r2SCAN+rVV10 predicts that cubic Tl2Ti2O7 [Fd-3m] has a unit cell volume (Z = 8) of 1032 Å³. r²SCAN gives tetragonal ZrHfSi [I4/mmm] a volume of the conventional unit cell of 230.2 Å³ and a number of atoms in the cell of 12. HISS predicts that monoclinic La3Y3Bi3Te2Se [Cm] has a unit-cell volume of 759.2 Å³, a number of formula units Z of 2 and a volume per atom of 31.63 Å³. r2SCAN+rVV10 predicts that orthorhombic InB3N2Sb2 [Pmm2] has a cell volume V (Z = 1) of 135.1 Å³. r²SCAN predicts that tetragonal CaCdIn2 [P4/mmm] has a cell volume V (Z = 1) of 100.4 Å³. EAM (force field) gives tetragonal Ti3MoNi2 [P4/mmm] (remark: doubtful: it relaxed to a cell whose proportions differ from the given one's by over 8%) a cell volume (Z = 1) of 90.36 Å³ and a volume per atom of 15.06 Å³. r²SCAN gives orthorhombic arsenic pentoxide a unit-cell volume (Z = 4) of 343.3 Å³. MS0 predicts that trigonal SrAu2S2 [P-3m1] has a volume of the unit cell (5 atoms) of 117.8 Å³. MACE-MPA-0 (machine-learned potential) gives trigonal LaYS3 (lanthanum yttrium sulfide) [P3m1] a conventional cell volume (5 atoms) of 127.0 Å³. r²SCAN predicts that D022 NbNi3 has a cell volume of 96.42 Å³ and a number of formula units Z of 2. AM05 predicts that antiperovskite Ba3SnO [Pm-3m] has a conventional cell volume (5 atoms) of 158.7 Å³. r²SCAN predicts that tetragonal Ti4Ge3Sb5 [P-42m] has a cell volume (Z = 1) of 235.2 Å³. r²SCAN gives cubic MgCd3Se4 [P-43m] a conventional cell volume (8 atoms) of 225.3 Å³ and a volume per atom of 28.16 Å³. HISS gives rhombohedral CaNiSi2 [R-3m] a unit-cell volume (hexagonal axes) of 208.3 Å³, a number of formula units Z of 3 and a volume per atom of 17.36 Å³. r2SCAN+U gives gillespite (BaFeSi4O10) a unit cell volume (Z = 4) of 922.9 Å³. MACE-MPA-0 (machine-learned potential) gives cubic PdGe (palladium monogermanide) [P213] a unit cell volume of 128.1 Å³ and a number of atoms in the cell of 8. PET-OMat-S (machine-learned potential) predicts that trigonal Cd2SnS2Se [P3m1] has a unit-cell volume (Z = 1) of 139.2 Å³. GGA-PBE gives orthorhombic LaNbO4 (lanthanum niobate) [Pmc21] a cell volume V of 168.3 Å³ and a number of formula units Z of 2. rev-vdW-DF2 predicts that hexagonal ZrNbMo2S8 [P-6m2] has a unit-cell volume of 230.4 Å³ and a number of atoms in the cell of 12. GGA-PBEsol gives HfWSi [P3m1] a conventional cell volume of 52.14 Å³ and a number of formula units Z of 1. GGA-PBEsol predicts that tetragonal InGa3As2Sb2 [P-4m2] has a cell volume V of 215.8 Å³, a number of atoms in the cell of 8 and a volume per atom of 26.98 Å³. SevenNet-l3i5 (machine-learned potential) gives monoclinic Na2YBiO4 [P2/m] a cell volume (8 atoms) of 119.1 Å³ and a volume per atom of 14.88 Å³. r2SCAN+rVV10 gives Zr2In5Te2 [I4/mmm] a unit cell volume (18 atoms) of 447.8 Å³. r2SCAN+rVV10 predicts that rhombohedral ZnInAsSe [R3m] has a unit cell volume (hexagonal axes, Z = 3) of 305.8 Å³. LAK gives NaCl-type barium sulfide a cell volume of 271.4 Å³ and a number of atoms in the cell of 8. r²SCAN gives V4NiPd2 [Cmmm] a unit cell volume of 189.2 Å³, a number of atoms in the cell of 14 and a volume per atom of 13.51 Å³. rev-vdW-DF2 gives rhombohedral TiS2 (titanium disulfide) [R-3m] a cell volume (hexagonal axes) of 185.9 Å³ and a number of formula units Z of 3. GGA-PBEsol predicts that monoclinic CuBS2 [P21] has a unit-cell volume of 121.3 Å³, a number of atoms in the cell of 8 and a volume per atom of 15.16 Å³. r2SCAN+rVV10 gives rhombohedral Li2BaMg2Si2 [R-3m] a conventional cell volume (hexagonal axes, 21 atoms) of 468.9 Å³ and a volume per atom of 22.33 Å³. GFN1-xTB (tight binding) predicts that monoclinic LiBi8InTe14 [P2/m] has a unit cell volume (Z = 1) of 692.6 Å³ and a volume per atom of 28.86 Å³. r2SCAN+rVV10 predicts that Sr4Sb2Se [I-42d] has a unit cell volume of 938.8 Å³, a number of formula units Z of 4 and a volume per atom of 33.53 Å³. r²SCAN gives rhombohedral In8As5Sb3 [R3m] a cell volume V (hexagonal axes, 48 atoms) of 1487 Å³.